DFT-r2SCAN gives Zn2ZrGeN4 (space group Pmn21) a mass per unit volume of 5.86 g/cc, an energy relative to competing phases of 52 meV/atom and a cohesion energy of 4.64 eV per atom.
DFT-r2SCAN predicts that Fe₂NiAl₄ (space group I4/mmm) has a number of electrons in occupied 3d states per Fe atom of 7.0, a DOS-weighted average of E − EF over occupied Fe 3d states of -1.78 eV, a number of electrons in occupied 3d states per Ni atom of 9.0, a DOS-weighted average of E − EF over occupied Ni 3d states of -1.94 eV, a number of electrons in occupied 3p states per Al atom of 2.3 and a DOS-weighted average of E − EF over occupied Al 3p states of -3.53 eV.
r2SCAN+rVV10 gives Tl₃PmDy₂Se₆ (space group C2/m) an electron effective mass along the a axis of 0.49 m₀, a b-axis electron effective mass of 0.54 m₀ and a me* (⊥ ab) of 5.6 m₀.
DFT-PBEsol predicts that CsPdO6I (space group P312) has an atomic volume of 17.4 Å³/atom.
r2SCAN+rVV10 predicts that Ca8NiCu2 (space group C2/m) has a Bader volume averaged over Ca sites of 25.9 Å^3, a Bader volume averaged over Ni sites of 54.5 Å^3 and a Bader volume averaged over Cu sites of 43.2 Å^3.
DFT-r2SCAN gives HfRhPdZn (space group I-4m2) a Bader volume averaged over Hf sites of 12.5 Å^3, a Bader volume averaged over Rh sites of 18.8 Å^3, a Bader volume averaged over Pd sites of 18.0 Å^3 and a Bader volume averaged over Zn sites of 12.6 Å^3.
DFT-r2SCAN predicts that MgTiIr2 (space group Fm-3m) has an average phonon wavenumber of 216 cm-1, a ΘD from the first moment of the phonon DOS of 415 K, a max. phononic bandgap width of 59 cm-1, a zero-point vibrational energy (ZPVE) of 40.2 meV/atom and a cv at 298 K of 0.197 J/(g K).
r2SCAN+rVV10 predicts that HfTa₂Te₆ (space group C2/m) has an elastic tensor component C44 of 27.1 GPa, an elastic tensor component C55 of 16.7 GPa, an elastic tensor component C66 of 23.0 GPa and an elastic tensor component C35 of 13.9 GPa.
r2SCAN+U predicts that Sr₃InCrO₆ (space group R-3c) (at 300 K) has a frequency at 50% cumulative lattice thermal conductivity of 65 cm-1 and a frequency at 90% cumulative lattice thermal conductivity of 175 cm-1.
DFT-r2SCAN predicts that O-terminated diamond(110) with a niobium diboride overlayer has an areal energy density of the interface of -1.59 J/m^2.
DFT-r2SCAN predicts that Y₃Fe₂Si₄ (space group C2/m) has a total magnetic moment per atom of 0.00 Bohr magnetons per atom.
DFT-r2SCAN gives MnNi₂Ag₃ (space group Fd-3m) an atomic volume of 14.5 Å³/atom.
DFT-HSE06 gives a defect pair of a substitutional N impurity at the O site and an O vacancy in ZnO an E_bind for (N_O-V_O)•• from N_O× + V_O•• (positive means attraction) of 0.24 eV, an E_bind for (N_O-V_O)• from N_O′ + V_O•• (positive means attraction) of 1.09 eV and an E_bind for (N_O-V_O)′ from N_O′ + V_O× (positive means attraction) of 0.10 eV.
r2SCAN with HSE06 band edges predicts that a Mg vacancy in Ca₂MgO₃ (space group P-3m1) has a transition level ε(-1/-2) measured from the VBM of 1.64 eV and a transition level ε(-1/-2) measured down from the CBM of 4.09 eV.
r2SCAN with HSE06 band edges gives a Cd-on-Ge antisite defect in wurtz-stannite Ag₂CdGeS₄ (in the growth that favours it most) an E_f(q = 0, EF = E_VBM) of 2.17 eV and an E_f(q = -2, EF = E_VBM) of 3.59 eV.
DFT-r2SCAN gives VPt9Ga2 (space group P4/mmm) a magnitude of ms(V) with SOC of 1.29 μB and a net spin moment with SOC of 0.79 μB per formula unit.